At the r2SCAN with HSE06 band edges level, a N antisite on the O site in BaSi₆ON₈ in Imm2 shows a number of unpaired electrons per defect of charge 0 of 1 and a number of unpaired electrons per defect of charge -1 of 0.00.
At the GGA-PBEsol level, Fr₂RhF₅ in P4/mmm (-3% biaxial (001) strain at constant perpendicular cell length) shows a net spin moment of 0.0 μB/atom.
At the r2SCAN+rVV10 level, AuSnSe₄ in C2/m shows a plasma frequency ωp of 5.16 eV, a Fermi velocity vF (rms) of 9.33 ×10⁵ m/s, a λ × ρ0 of 17.7 ×10⁻¹⁶ Ω m², a plasma frequency along the direction where it is lowest of 1.70 eV, a largest principal plasma frequency of 6.44 eV and a ρ × λ (best axis) of 11.5 ×10⁻¹⁶ Ω m².
At the r²SCAN level, YMgAl in P-62m shows a F_vib including zero-point energy at 50 K of 35 meV/atom, a F_vib including zero-point energy at 100 K of 32 meV/atom, a F_vib including zero-point energy at 200 K of 16 meV/atom, a F_vib including zero-point energy at 298 K of -10 meV/atom, a F_vib including zero-point energy at 600 K of -133 meV/atom and a F_vib including zero-point energy at 1000 K of -356 meV/atom.
At the r2SCAN+rVV10 level, BaTiTe₃ in P6₃/mmc shows a Fermi-level DOS projected onto Ba 5d orbitals (per eV per Ba atom) of 0.10, a Fermi-level DOS projected onto Ti 3d orbitals (per eV per Ti atom) of 0.27, a Fermi-level DOS projected onto Te 5s orbitals (per eV per Te atom) of 0.003 and a Fermi-level DOS projected onto Te 5p orbitals (per eV per Te atom) of 0.53.
At the r2SCAN with HSE06 band edges level, Y on Ta's site in Y3TaO7 in C2221 (in the growth that favours it most) shows a formation energy at the VBM for charge state 0 of 3.32 eV, a formation energy at the VBM for charge state -1 of 3.65 eV and a formation energy at the VBM for charge state -2 of 4.94 eV.
At the GGA-PBEsol level, beta-cristobalite aluminium orthophosphate shows a lowest optical phonon frequency at Γ (imaginary shown as negative) of -88.74 cm^-1.
At the GGA-PBEsol level, a (100) slab of silver thioaluminate (AgAlS₂) in Pna2₁ (9.9 Å thin film) shows a surface electron affinity (EA) of 4.3 eV.
According to HSE, Ca2RhNiZn in Imm2 has a lowest optical phonon frequency at Γ (imaginary shown as negative) of 106.8 cm^-1.
At the r2SCAN with HSE06 band edges level, a H interstitial in Mg₂VN₃ in Cmc2₁ (at the chemical potential limit most favorable to the defect) shows an E_form (EF at midgap) of 0.82 eV.
According to r²SCAN, ScRh₂Ga in Fm3̄m has a density of states at the Fermi level of 0.13 per eV per atom.
According to r2SCAN+rVV10, La5PTe5 in C2/m has a DOS(EF) (with SOC) of 0.40 per eV per atom.
At the r²SCAN level, Ti₄PdAu in P4/mmm shows a minimum titanium–palladium bond distance d_min of 2.73 angstrom, a minimum Ti–Ti interatomic distance of 2.80 angstrom and a minimum titanium–gold bond distance d_min of 2.83 angstrom.
At the HSE level, La₄AsTe₃ (101̄0) in R3̄m (3.8 Å thin film) shows a DOS within ~0.2 eV of EF of 0.624 states/eV per atom.
At the r2SCAN+rVV10 level, BaPt₄Bi₁₂ in Im3̄ shows a plasma frequency ωp of 3.62 eV, a Fermi velocity vF (rms) of 5.32 ×10⁵ m/s and a λ × ρ0 of 22.1 ×10⁻¹⁶ Ω m².
According to r²SCAN, Sc₂Rh₃Al in Cmmm has a Fermi-level DOS projected onto Sc 3d orbitals (per eV per Sc atom) of 0.14, a Fermi-level DOS projected onto Rh 4d orbitals (per eV per Rh atom) of 0.11 and a Fermi-level DOS projected onto Al 3p orbitals (per eV per Al atom) of 0.15.